First-principles data

Q: What does a learned potential, on slabs that it relaxed and DFT didn't give for indium sulphide in No. 206?
A: The area-weighted surface energy of the Wulff shape (MLIP-relaxed slabs, no DFT relaxation) is 0.45 J m⁻², the fractional contribution of the dominant facet family to the Wulff surface area, using MLFF-relaxed rather than DFT-relaxed slabs is 98 %, the Wulff shape flatness (MLIP-relaxed slabs, no DFT relaxation) is 1, the elongation of the equilibrium crystal shape from slabs relaxed with a machine-learned potential rather than DFT is 1 and the equilibrium morphology sphericity (slabs optimised by ML potential, not by DFT) is 0.86.